When AuGdNi4 (F-43m) is calculated with r²SCAN, the energy above the ground-state hull is 35 meV/atom, the cohesive energy is 4.66 eV per atom, the density of states at the Fermi energy is 0.79 per eV per atom, the γ_bare is 11.22 mJ/(mol K²), the density is 11.64 g/cm³ and the ΔEf with SOC is -0.322 eV per atom.

When Cs5Sr (Cmmm) is calculated with r²SCAN, the energy above the ground-state hull is 75 meV/atom, the cohesive energy is 0.79 eV per atom, the density of states at the Fermi energy is 0.85 per eV per atom, the γ_bare is 11.94 mJ/(mol K²) and the density is 1.98 g/cm³.

When AgMg2Rh (P4/mmm) is calculated with r²SCAN, the energy above the ground-state hull is 19 meV/atom, the cohesive energy is 3.30 eV per atom, the density of states at the Fermi energy is 0.34 per eV per atom, the γ_bare is 3.24 mJ/(mol K²) and the density is 6.70 g/cm³.

When Co2ScZn4 (I4/mmm) is calculated with r²SCAN, the energy above the ground-state hull is 20 meV/atom, the cohesive energy is 2.97 eV per atom, the density of states at the Fermi energy is 0.43 per eV per atom, the γ_bare is 7.00 mJ/(mol K²) and the density is 7.29 g/cm³.

We ran r²SCAN on Au4In2Sc3Zn2 (P-3m1) and found that its energy above the ground-state hull is 52 meV/atom, its cohesive energy is 3.65 eV per atom, its density of states at the Fermi energy is 0.52 per eV per atom, its γ_bare is 13.4 mJ/(mol K²), its density is 9.74 g/cm³ and its ΔEf with SOC is -0.634 eV per atom.

When CaSi3Zn4 (P4/mmm) is calculated with r²SCAN, the energy above the ground-state hull is 71 meV/atom, the cohesive energy is 2.92 eV per atom, the density of states at the Fermi energy is 0.16 per eV per atom, the γ_bare is 3.12 mJ/(mol K²) and the density is 4.60 g/cm³.

We ran r²SCAN on Ca4In3Mg (R-3m) and found that its energy above the ground-state hull is 3 meV/atom, its cohesive energy is 2.63 eV per atom, its density of states at the Fermi energy is 0.44 per eV per atom, its γ_bare is 8.24 mJ/(mol K²) and its density is 3.83 g/cm³.

We ran r²SCAN on AlLaPt2Si (P4/nmm) and found that its energy above the ground-state hull is 0.0 meV/atom, its cohesive energy is 5.92 eV per atom, its density of states at the Fermi energy is 0.60 per eV per atom, its γ_bare is 7.00 mJ/(mol K²), its density is 10.29 g/cm³ and its ΔEf with SOC is -1.196 eV per atom.

We ran r²SCAN+rVV10 on Cs5O2PdSe (P4/mmm) and found that its energy above the ground-state hull is 26 meV/atom, its cohesive energy is 3.00 eV per atom, its density of states at the Fermi energy is 0.41 per eV per atom, its γ_bare is 8.64 mJ/(mol K²) and its density is 4.53 g/cm³.

We ran r²SCAN on PPd5Tl (P4/mmm) and found that its energy above the ground-state hull is 0.0 meV/atom, its cohesive energy is 4.16 eV per atom, its density of states at the Fermi energy is 0.15 per eV per atom, its γ_bare is 2.38 mJ/(mol K²), its density is 11.48 g/cm³ and its ΔEf with SOC is -0.451 eV per atom.

When GaLa2Pd4Sn3 (P-4m2) is calculated with r²SCAN, the energy above the ground-state hull is 3 meV/atom, the cohesive energy is 4.55 eV per atom, the density of states at the Fermi energy is 0.57 per eV per atom, the γ_bare is 13.4 mJ/(mol K²), the density is 8.52 g/cm³ and the ΔEf with SOC is -0.860 eV per atom.

We ran r²SCAN+rVV10 on CeLi3Te6Th2 (C2/m) and found that its energy above the ground-state hull is 63 meV/atom, its cohesive energy is 4.41 eV per atom, its density of states at the Fermi energy is 0.67 per eV per atom, its γ_bare is 19.0 mJ/(mol K²), its density is 6.50 g/cm³ and its ΔEf with SOC is -1.337 eV per atom.

We ran r²SCAN on AlAu2Zn2 (Cmc21) and found that its energy above the ground-state hull is 46 meV/atom, its cohesive energy is 2.94 eV per atom, its density of states at the Fermi energy is 0.20 per eV per atom, its γ_bare is 2.30 mJ/(mol K²), its density is 11.2 g/cm³ and its ΔEf with SOC is -0.285 eV per atom.

We ran r²SCAN on D019 AlZr3 and found that its energy above the ground-state hull is 9 meV/atom, its cohesive energy is 5.47 eV per atom, its density of states at the Fermi energy is 0.60 per eV per atom, its γ_bare is 5.68 mJ/(mol K²) and its density is 5.92 g/cm³. In experiments on AlZr3 (Pm-3m), the density is 5.971 g/cm³ (X-ray density).

We ran r²SCAN on BiCSc3 (Cmcm) and found that its energy above the ground-state hull is 19 meV/atom, its cohesive energy is 5.14 eV per atom, its density of states at the Fermi energy is 0.61 per eV per atom, its γ_bare is 7.25 mJ/(mol K²), its density is 5.98 g/cm³ and its ΔEf with SOC is -0.730 eV per atom.

When B4FeU (Pbam) is calculated with r²SCAN, the energy above the ground-state hull is 0.0 meV/atom, the cohesive energy is 6.31 eV per atom, the density of states at the Fermi energy is 0.52 per eV per atom, the γ_bare is 7.44 mJ/(mol K²), the density is 9.75 g/cm³ and the ΔEf with SOC is -0.520 eV per atom.